Simulation summary

Crystal; Space group; Method; Result
rhombohedral LaHBr; R-3m, no. 166; r2SCAN+rVV10; "unit cell volume (hexagonal axes, 18 atoms) 437.0 Å³; volume per atom 24.28 Å³"
trigonal Hf4W2BN; P-3m1, no. 164; MACE-MPA-0 (machine-learned potential); "cell volume (Z = 1) 128.2 Å³; volume per atom 16.02 Å³"